Simulation summary

formula & space group & system & method & ε_s (AMSET input) & effective polar optical phonon energy ħω_po [meV] \\
\hline
spinel Al2CdS4 & - & - & phonons at Γ and the response to a field (r2SCAN) & 10.7 & 48 \\
AuGaTeS & Cc & temperature: 600, carriers: electrons, doping: 19 & phonons at Γ and the response to a field (r2SCAN+rVV10) & 10.8 & 27 \\
Cu3TaTe4 & P-43m & temperature: 300, bands: hse06, carriers: electrons, doping: 19 & phonons at Γ and the response to a field (r2SCAN+rVV10) & 9.2 & 17 \\
PbCa3Se4 & Pmmm, orthorhombic & - & phonons at Γ and the response to a field (r2SCAN+rVV10) & 18.5 & 24 \\
AgGaSeS & Cc & - & phonons at Γ and the response to a field (r2SCAN) & 9.9 & 29 \\
AlGaAuCuTe4 & I-4, tetragonal & temperature: 600, bands: hse06, carriers: holes, doping: 19 & phonons at Γ and the response to a field (r2SCAN+rVV10) & 13.4 & 20 \\
InZnAsTe & R3m, rhombohedral & - & phonons at Γ and the response to a field (r2SCAN) & 13.2 & 25 \\
HfSnSe3 & Pnma & temperature: 600, bands: hse06, carriers: electrons, doping: 19 & phonons at Γ and the response to a field (r2SCAN+rVV10) & 21.0 & 18 \\
alpha-HgS & P3121 & temperature: 600, bands: hse06, carriers: electrons, doping: 19 & phonons at Γ and the response to a field (r2SCAN) & 13.3 & 18 \\